Computed values

| formula | space group | theory | result |
|---|---|---|---|
| SrCa₂P₂ | No. 164 | r2SCAN | conventional cell volume 142.9 Å³; number of formula units Z 1 |
| EuRh₉Ge₄ | No. 140 | PBE+U | conventional cell volume 906.1 Å³; number of formula units Z 4; volume per atom 16.18 Å³ |
| half-Heusler TiPdGe | - | r2SCAN | conventional cell volume 207.1 Å³; number of formula units Z 4 |
| antimony oxybromide (SbOBr) | No. 129 | rev-vdW-DF2 | conventional cell volume 120.2 Å³; number of formula units Z 2 |
| Nb₅V | No. 12 | r2SCAN | conventional cell volume 207.2 Å³; number of formula units Z 2 |
| Ta₃SiC | No. 63 | vdW-DF | conventional cell volume (Z = 4) 294.5 Å³ |
| NaIrTe₂ | No. 166 | r2SCAN+rVV10 | conventional cell volume (hexagonal axes) 300.7 Å³; number of formula units Z 3 |
| ZrGe2O6 | Pbcn | r2SCAN | conventional cell volume (36 atoms) 357.5 Å³; volume per atom 9.930 Å³ |
| Ti4InC2O | P-6m2 | AM05 | conventional cell volume 97.25 Å³; number of formula units Z 1; volume per atom 12.16 Å³ |
| Tl₂HfI₂Cl₄ | No. 12 | r2SCAN+rVV10 | conventional cell volume 565.6 Å³; number of formula units Z 2; volume per atom 31.42 Å³ |
| monoclinic hafnia | No. 14 | r2SCAN | conventional cell volume (12 atoms) 136.6 Å³; volume per atom 11.38 Å³ |
| potassium chromite (KCrO₂) | No. 12 | SevenNet-0 (machine-learned potential) | conventional cell volume (Z = 2) 101.6 Å³ |
| Ta₆WMo | No. 139 | r2SCAN | conventional cell volume 278.0 Å³; number of formula units Z 2; volume per atom 17.37 Å³ |
| Zr₂BiAs | No. 160 | r2SCAN | conventional cell volume (hexagonal axes) 277.7 Å³; number of formula units Z 3 |
| Fe₂NiPd | No. 119 | r2SCAN | conventional cell volume 100.5 Å³; number of atoms in the cell 8 |
| Ca₂LiGe | No. 216 | r2SCAN | conventional cell volume (16 atoms) 381.4 Å³ |